Calculated properties

BaCu2MnBr8 [C2/m] was studied in r2SCAN+U+rVV10, where its magnetic moment per atom equals 0.25 μB per atom.

Ga5AlN6 [Cmmm] (-1% biaxial strain in the (001) plane) was studied in DFT-PBEsol, where its lowest optical-branch frequency at the BZ center (negative for an imaginary mode) equals 145.7 cm^-1, its mean clamped-ion dielectric constant equals 7.516 and its long-wavelength index of refraction (isotropic average) equals 2.741.

Li2PtTeO6 [Pnn2] was studied in r2SCAN shifted to the HSE06 gap, where its refractive index in the long-wavelength limit equals 2.14, its electronic contribution to the dielectric constant equals 4.57, its n(589 nm) equals 2.20, its optical anisotropy Δn in the long-wavelength limit equals 0.189, its birefringence at 589 nm equals 0.209 and its V-number equals 22.

Within r2SCAN+U, SrNiSi2O6 [C2/c] (at 600 K) is found to have a cubic anharmonicity of the forces at classical thermal amplitudes as a percentage of the harmonic term of 19, a four-phonon percentage of the total scattering rate of heat-carrying phonons of 11 and an off-diagonal contribution to lattice thermal conductivity in percent of 19.